Within r2SCAN, quasi-harmonic to first order, at constant pressure, with the electrons' part, if any, monoclinic B21O24N5 (No. 5) (remark: relaxed again to a c axis 7% shorter than its try's) is found to have a r2SCAN-calculated heat capacity Cp at 300 K of 590 J/(mol K).
Co7NiSi16 (Fm-3m) was studied in r2SCAN, quasi-harmonic to first order, at constant pressure, with the electrons' part, if any, where its r2SCAN-calculated heat capacity Cp at 300 K equals 516 J/(mol K).
Within r2SCAN, quasi-harmonic to first order, at constant pressure, with the electrons' part, if any, A15 Mo3Si (Pm-3n) is found to have a r2SCAN-calculated heat capacity Cp at 300 K of 91.6 J/(mol K). Experimentally, it has a heat capacity of 93.1 J/(mol K) (single crystal, 298 K).
Within r2SCAN, quasi-harmonic to first order, at constant pressure, with the electrons' part, if any, tetragonal MnCu (No. 129) is found to have a r2SCAN-calculated heat capacity Cp at 300 K of 48.4 J/(mol K).
Within r2SCAN, quasi-harmonic to first order, at constant pressure, with the electrons' part, if any, rhombohedral CsB4O6 (No. 148) is found to have a r2SCAN-calculated heat capacity Cp at 300 K of 152 J/(mol K).
Within r2SCAN+rVV10, quasi-harmonic to first order, at constant pressure, with the electrons' part, if any, trigonal SrZn2Sb2 (No. 164) is found to have a r2SCAN-calculated heat capacity Cp at 300 K of 123.5 J/(mol K).
rhombohedral LuIr3Si7 (No. 167) was studied in r2SCAN, quasi-harmonic to first order, at constant pressure, with the electrons' part, if any, where its r2SCAN-calculated heat capacity Cp at 300 K equals 241 J/(mol K).
orthorhombic ScGe3 (No. 63) was studied in r2SCAN, quasi-harmonic to first order, at constant pressure, with the electrons' part, if any, where its r2SCAN-calculated heat capacity Cp at 300 K equals 97.6 J/(mol K).
orthorhombic ZrTiN (No. 59) was studied in r2SCAN, quasi-harmonic to first order, at constant pressure, with the electrons' part, if any, where its r2SCAN-calculated heat capacity Cp at 300 K equals 62.4 J/(mol K).
Within r2SCAN, quasi-harmonic to first order, at constant pressure, with the electrons' part, if any, Ir2ZrIn (I4/mmm) is found to have a r2SCAN-calculated heat capacity Cp at 300 K of 98.0 J/(mol K).
trigonal ordered Mg0.5Zn0.5O (No. 156) was studied in r2SCAN, quasi-harmonic to first order, at constant pressure, with the electrons' part, if any, where its r2SCAN-calculated heat capacity Cp at 300 K equals 38.4 J/(mol K).
orthorhombic MgAl2S4 (No. 74) was studied in r2SCAN, quasi-harmonic to first order, at constant pressure, with the electrons' part, if any, where its r2SCAN-calculated heat capacity Cp at 300 K equals 148.4 J/(mol K).